First-principles data

Calculations on MgZnSn$_{2}$Se$_{3}$Te (Cm, monoclinic) with MACE-MPA-0 (machine-learned potential) yield a Debye temperature from elastic constants of 169.7 K. Calculations on the vacancy-tellurium pair ($\mathrm{V_{As}}$–$\mathrm{Te_{As}}$) in B3 aluminum arsenide with HSE06 hybrid DFT (remark: the host may rearrange around Te_As–v_As(-1); Te_As–v_As can rearrange into a lower defect) yield a complex binding energy (> 0 is attractive) for ($\mathrm{Te_{As}}$–$\mathrm{V_{As}}$)$^{-}$ from $\mathrm{Te_{As}}^{+}$ + $\mathrm{V_{As}}^{-}$ + e⁻ of 0.98 eV. With HSE06 hybrid DFT, we obtain for TiFe$_{3}$C (Pm-3m, cubic) a calculated band-gap energy of 0.00 eV. Calculations on BaSrAl4O8 (Imm2) (at 600 K) with r2SCAN meta-GGA yield a phonon thermal conductivity of 2.3 W/(m K), an isotopically pure κ$_{ph}$ of 2.3 W/(m K), a lattice thermal conductivity at a crystallite size of 100 nm of 2.0 W/(m K), a phonon thermal diffusivity of 0.85 mm²/s, a volumetric heat capacity at constant volume of 2.68 MJ/(m³ K) and a heat-capacity-weighted anharmonic phonon linewidth as a percentage of frequency of 3.7. Calculations on K$_{2}$Hg$_{3}$IrO$_{6}$ (C2/m, monoclinic) with r2SCAN meta-GGA yield a V$_{zz}$ at the K nucleus of -2.51 ×10²¹ V/m², a η of the EFG at K of 0.45, a K NQCC (absolute value) of 3.67 MHz and a highest K NQR frequency of 1.89 MHz. With r2SCAN+U, we obtain for NiSnTaO$_{6}$ (P4$_{2}$nm, tetragonal) an absolute difference between majority- and minority-spin VBM energies of 0.27 eV and an energy of the other spin channel's band edge above the conduction band minimum of 2.16 eV. With revTPSS, we obtain for Na$_{2}$CdGe$_{2}$S$_{6}$ (Cc, monoclinic) an E$_{form}$ of -0.72 eV/atom. Calculations on soddyite (U$_{2}$SiO$_{8}$·2H$_{2}$O) with r2SCAN meta-GGA yield a conduction-band Fröhlich electron–phonon coupling constant of 12.7, a Fröhlich coupling constant α for holes of 5.12, a hole polaron binding energy of 339 meV and an average ħω_LO of 61 meV.